Calculated properties

When RbMgInF6 (Imma) is calculated with r2SCAN shifted to the HSE06 gap, the refractive index n_a at 589 nm is 1.41, the refractive index along the b axis at 589 nm is 1.40 and the refractive index along the c axis at 589 nm is 1.40. When Cs2CeSe2I2 (I4/mmm) is calculated with r2SCAN+rVV10 shifted to the HSE06 gap, the refractive index at 589 nm (E ⊥ c) is 3.52 and the refractive index along the c axis at 589 nm is 2.75. When Na3HoSc2Se6 (C2/m) is calculated with r2SCAN shifted to the HSE06 gap, the refractive index along c* at a wavelength of 589 nm is 2.46, the refractive index along the b axis at 589 nm is 2.71 and the refractive index n_a at 589 nm is 2.71. We ran r2SCAN+rVV10 shifted to the HSE06 gap on CrSbS4 (C2/m) and found that its refractive index (589 nm, nearly ⊥ bc plane) is 2.90, its refractive index along the b axis at 589 nm is 3.58 and its refractive index at 589 nm at 8° to the c axis is 4.41. When Tl6IBr5 (C2/m) is calculated with r2SCAN+rVV10 shifted to the HSE06 gap, the refractive index at 589 nm for light polarized at 31° to a is 2.39, the refractive index at 589 nm at 11° to the c axis is 2.39 and the refractive index along the b axis at 589 nm is 2.40. We ran r2SCAN shifted to the HSE06 gap on LaOsO5 (C2/c) and found that its refractive index at 589 nm normal to the bc plane is 2.73, its refractive index along the c axis at 589 nm is 4.14 and its refractive index along the b axis at 589 nm is 4.18. We ran r2SCAN shifted to the HSE06 gap on Y6PoO12 (R-3) and found that its refractive index at 589 nm (E ⊥ c) is 2.06 and its refractive index along the c axis at 589 nm is 2.04. We ran r2SCAN+rVV10 shifted to the HSE06 gap on Y5GaS9 (P-1) and found that its refractive index at 589 nm for light polarized at 29° to b is 2.42, its refractive index at 589 nm at 26° to the c axis is 2.45 and its refractive index at 589 nm for light polarized at 26° to a is 2.47.